Simulation summary

Crystal	Symmetry	Method	Result
cesium gadolinium iron oxide (CsGdFeO3)	P21/m	r²SCAN+U shifted to the HSE06 gap	refractive index at long wavelengths 1.93; electronic permittivity 3.73; refractive index at 589 nm 2.00; birefringence at long wavelengths 0.153; birefringence at 589 nm 0.197; onset of direct absorption at 1 per μm 2.67 eV
La2AuS4	P21/c	r²SCAN shifted to the HSE06 gap	refractive index at long wavelengths 2.73; electronic permittivity 7.43; refractive index at 589 nm 2.95; birefringence at long wavelengths 0.035; birefringence at 589 nm 0.036; onset of direct absorption at 1 per μm 2.75 eV
C20H22F6S2Sb	P-1	r²SCAN+rVV10 shifted to the HSE06 gap	refractive index at long wavelengths 1.83; electronic permittivity 3.34; refractive index at 589 nm 2.05; birefringence at long wavelengths 0.537
potassium calcium plutonium bromide (KCa2PuBr8)	P2/m	r²SCAN+rVV10 shifted to the HSE06 gap	refractive index at long wavelengths 1.71; electronic permittivity 2.91; refractive index at 589 nm 1.73; birefringence at long wavelengths 0.026; birefringence at 589 nm 0.028; Abbe number 43
SrCeO2Br	Cmc21	r²SCAN+U shifted to the HSE06 gap	refractive index at long wavelengths 1.87; electronic permittivity 3.50; refractive index at 589 nm 1.92; birefringence at long wavelengths 0.072; birefringence at 589 nm 0.089; onset of direct absorption at 1 per μm 2.87 eV
Al2Te2BrCl	Cm	r²SCAN+rVV10 shifted to the HSE06 gap	refractive index at long wavelengths 2.18; electronic permittivity 4.74; refractive index at 589 nm 2.28; birefringence at long wavelengths 0.182; birefringence at 589 nm 0.250; Abbe number 15
sodium chromium tin bromide (Na2CrSnBr6)	P1	r²SCAN+U+rVV10 shifted to the HSE06 gap	refractive index at long wavelengths 1.98; electronic permittivity 3.90; refractive index at 589 nm 2.07; birefringence at long wavelengths 0.017; birefringence at 589 nm 0.022; onset of direct absorption at 1 per μm 2.38 eV
lanthanum copper gallium selenide (La2CuGaSe5)	Cmc21	r²SCAN+rVV10 shifted to the HSE06 gap	refractive index at long wavelengths 2.89; electronic permittivity 8.34; refractive index at 589 nm 3.25; birefringence at long wavelengths 0.080; birefringence at 589 nm 0.176; onset of direct absorption at 1 per μm 1.71 eV